compound  symmetry  theory  energy above hull [meV/atom]  cohesive energy [eV/atom]  density [g/cm³]
CsRbGeCl₄  I4mm  r²SCAN+rVV10  32  3.32  3.20
Sr2Ag2SeSF2  P4mm  DFT-r2SCAN  1  4.34  5.75